Calculated properties

AM05 predicts that MoSiC2 (P-4m2) (pressurized to 7.5 GPa) has a density of states within about 0.2 eV of the Fermi level of 0.660 states/eV per atom and a mean Fermi velocity of 3.997 10⁵ m/s.
r2SCAN with HSE06 band edges gives F on O's site in Mg2SiO4 (Fd-3m) a unpaired electrons (charge +1) of 0.00, a unpaired electrons (charge 0) of 1 and a unpaired electrons (charge -1) of 0.00.
r2SCAN meta-GGA predicts that Sr2SnIrO6 (P2_1/c) has a mean electron mass of 8.50 m_e.
r2SCAN+rVV10 predicts that B1 MgO(100) grown on hexagonal CuAlO2(10-10) has a work of separation of 0.75 J/m², a shortest distance across of 2.19 Å and an interface dipole of -0.20 eV.
HISS gives Ag2SiS3 (Cc) a lowest optical phonon at the zone centre (negative if imaginary) of 30.43 cm⁻¹.
r2SCAN+rVV10 predicts that AgHgSBr (Pmma) has a computed least direct gap with spin-orbit coupling of 1.89 eV.
r2SCAN meta-GGA gives Ti2RhN (R-3m) an interband ε2 (3 eV) of 16 and an interband ε2 (5 eV) of 9.6.
r2SCAN with HSE06's shift predicts that amorphous Ge28Sb22S50 (remark: a learned potential made the glass) has a refractive index at 1550 nm of 3.219.
r2SCAN meta-GGA predicts that Na2Tm2B2TeO10 (P2_1/c) has a rms displacement at 298 K (Na, a) of 0.122 Å, a rms displacement at 298 K (Na, b) of 0.118 Å, a rms displacement at 298 K (Na, c) of 0.139 Å, a rms displacement at 298 K (Tm, a) of 0.065 Å, a rms displacement at 298 K (Tm, b) of 0.063 Å and a rms displacement at 298 K (Tm, c) of 0.062 Å.
HSE06 with spin–orbit coupling gives Hg0.1875Zn0.625Cd0.1875S0.4375Se0.5625/Zn0.8125Mg0.1875S0.125Se0.875 on GaAs(001) an electron barrier from the first layer into the second of 0.702 eV, a hole barrier from the first layer into the second of 0.105 eV, a computed first layer's gap of 1.755 eV and a computed second layer's gap of 2.561 eV.
r2SCAN meta-GGA predicts that CaCoPN (P4/nmm) has a quadrupole coupling size (N) of 0.787 MHz and a highest NQR line (N) of 0.590 MHz.
HSE06 with spin–orbit coupling predicts that electrons in LaCuMgSe3 (P21/m) has a highest power factor over relaxation time (300 K) of 3.5 ×10¹⁰ W/(m K² s), a highest power factor over relaxation time (600 K) of 10 ×10¹⁰ W/(m K² s) and a highest power factor over relaxation time (900 K) of 19 ×10¹⁰ W/(m K² s).